## triclinic C9H5N [P-1]
HSE06+D3(BJ) results
calculated minimum direct band gap: 3.888 eV
harmonic average of the effective mass of holes over crystal directions: 3.085 m0

## tetragonal Br5Ho4Ru [P42/nnm]
r2SCAN+rVV10 results
atomic volume: 28.2 A^3/atom

## monoclinic MoPt2Se8V [P2/m]
rVV10 results
atomic volume: 22.0 A^3/atom

## Cd8Te7Se [F-43m], neutral Cd vacancy, site 16e at 0.13 0.13 0.13, Cd-rich
r2SCAN+rVV10 results
formation energy: 2.77 eV